rhombohedral ZrFe3 [R-3m] was studied in r²SCAN, where its net spin moment equals 1.5 Bohr magnetons per atom.

K5HfO3N [P-1] was studied in r²SCAN, where its net spin moment equals 0.0 Bohr magnetons per atom.

Within r²SCAN, hexagonal Nb12Mn12Ge3Si5B4 [P-6] is found to have a net spin moment of 0.0 Bohr magnetons per atom.

trigonal ScGe3Te [P-3m1] was studied in r²SCAN, where its net spin moment equals 0.0 Bohr magnetons per atom.

triclinic AgCd2ZnF8 [P-1] was studied in r²SCAN, where its net spin moment equals 0.0 Bohr magnetons per atom.

Within r²SCAN+U, cubic BaSrCeFeO6 [F-43m] is found to have a net spin moment of 0.4 Bohr magnetons per atom.

tetragonal Hf2TiInB [P4/mmm] was studied in r²SCAN, where its net spin moment equals 0.0 Bohr magnetons per atom.

rhombohedral In3SnO6 [R-3] was studied in r²SCAN, where its net spin moment equals 0.0 Bohr magnetons per atom.

Within r²SCAN+rVV10, orthorhombic CeCd3As3 [Cmcm] is found to have a net spin moment of 0.0 Bohr magnetons per atom.

a (001)-oriented triclinic Cu3Nb2O8 surface [P-1] (5.8-Å-thick slab) was studied in GGA-PBEsol (remark: not the ground state), where its net spin moment equals 0.1 Bohr magnetons per atom.

trigonal K3NaBe2F8 [P-3m1] was studied in r²SCAN, where its net spin moment equals 0.0 Bohr magnetons per atom.

Within r²SCAN+rVV10, Heusler Co2MnSb is found to have a net spin moment of 1.5 Bohr magnetons per atom.

monoclinic La3Co2Cu [P2_1/c] was studied in r²SCAN, where its net spin moment equals 0.0 Bohr magnetons per atom.

tetragonal MnFeNi4GaSi [P4/mmm] (m/n superlattice, m = 1, n = 1) was studied in GGA-PBEsol, where its net spin moment equals 0.9 Bohr magnetons per atom.

rhombohedral AlFeB2O6 [R-3] was studied in r²SCAN-L (remark: not the ground state), where its net spin moment equals 0.5 Bohr magnetons per atom.

Within r²SCAN, triclinic GdY3RuI5 [P1] is found to have a net spin moment of 0.0 Bohr magnetons per atom.